Formula & Symmetry & Method & Result & experiment \\
\hline
Pt₄MgLa & F4̄3m & r2SCAN & electron–phonon mass-enhancement parameter λ 0.54; relative contribution of the three lowest phonon branches to λ 59 %; critical temperature for superconductivity 0.64 K; T_c^aniso 0.72 K; T_c^McMillan 0.74 K; Allen–Dynes T_c 0.76 K & - \\
alpha′-InAg₃ & Pm3̄m & r2SCAN & electron–phonon mass-enhancement parameter λ 0.36; relative contribution of the three lowest phonon branches to λ 45 %; critical temperature for superconductivity 0.00 K; T_c^aniso 0.00 K; phonon-enhanced Sommerfeld coefficient 3.7 mJ/(K² mol of formula units); N(E_F) for both spins 0.29 per eV per atom & - \\
Co5Ni4 & I4/mmm & PBEsol & spin-resolved e-ph coupling parameter λ (minority spin) 0.58; electron–phonon transport coupling constant λ_tr for minority-spin carriers 0.63 & - \\
Sn₄Ir₄Sr₃ & I4̄3m & PBEsol+SOC & electron–phonon mass-enhancement parameter λ 0.64; relative contribution of the three lowest phonon branches to λ 14 %; critical temperature for superconductivity 2.4 K; T_c^aniso 2.4 K; T_c^McMillan 2.6 K; Allen–Dynes T_c 2.7 K & - \\
HfScN₂ & P4/mmm & r2SCAN & electron–phonon mass-enhancement parameter λ 0.41; relative contribution of the three lowest phonon branches to λ 33 %; critical temperature for superconductivity 0.77 K; T_c^aniso 1.5 K; T_c^McMillan 0.95 K; Allen–Dynes T_c 0.96 K & - \\
niobium (Nb) & Cccm & r2SCAN & electron–phonon mass-enhancement parameter λ 0.90; relative contribution of the three lowest phonon branches to λ 36 %; critical temperature for superconductivity 6.3 K; T_c^aniso 6.4 K; T_c^McMillan 6.6 K; Allen–Dynes T_c 7.0 K & Nb (Im-3m): electron–phonon coupling constant 1.16 (femtosecond pump-probe reflectivity), superconducting temperature 9.46 K (zero field) \\
Ti₆ON₂ & P3̄1m & r2SCAN & electron–phonon mass-enhancement parameter λ 0.43; relative contribution of the three lowest phonon branches to λ 21 %; critical temperature for superconductivity 0.89 K; T_c^aniso 0.76 K; T_c^McMillan 1.0 K; Allen–Dynes T_c 1.1 K & - \\
BaPd4B & Pnma & r2SCAN & electron–phonon mass-enhancement parameter λ 0.18; relative contribution of the three lowest phonon branches to λ 11 %; critical temperature for superconductivity 0.00 K; T_c^aniso 0.00 K; phonon-enhanced Sommerfeld coefficient 3.8 mJ/(K² mol of formula units); N(E_F) for both spins 0.23 per eV per atom & - \\
Au₂Mg₂Ba & I4/mmm & r2SCAN & electron–phonon mass-enhancement parameter λ 0.28; relative contribution of the three lowest phonon branches to λ 40 %; critical temperature for superconductivity 0.00 K; T_c^aniso 0.00 K; phonon-enhanced Sommerfeld coefficient 6.2 mJ/(K² mol of formula units); N(E_F) for both spins 0.41 per eV per atom & - \\
In₃ZnBa₂ & Cm & r2SCAN & electron–phonon mass-enhancement parameter λ 0.44; relative contribution of the three lowest phonon branches to λ 27 %; critical temperature for superconductivity 0.32 K; T_c^aniso 0.33 K; T_c^McMillan 0.36 K; Allen–Dynes T_c 0.37 K & - \\
SrIrGe3 & I4mm & r2SCAN & electron–phonon mass-enhancement parameter λ 0.43; relative contribution of the three lowest phonon branches to λ 31 %; critical temperature for superconductivity 0.40 K; T_c^aniso 0.42 K; T_c^McMillan 0.46 K; Allen–Dynes T_c 0.47 K & - \\
SnAuY & P6₃mc & PBEsol+SOC & electron–phonon mass-enhancement parameter λ 0.11; relative contribution of the three lowest phonon branches to λ 27 %; critical temperature for superconductivity 0.00 K; T_c^aniso 0.00 K; phonon-enhanced Sommerfeld coefficient 1.3 mJ/(K² mol of formula units); N(E_F) for both spins 0.16 per eV per atom & - \\
Zn₃Rh₄Mn & Pmmm & PBEsol & spin-resolved e-ph coupling parameter λ (minority spin) 0.18; electron–phonon transport coupling constant λ_tr for minority-spin carriers 0.19 & - \\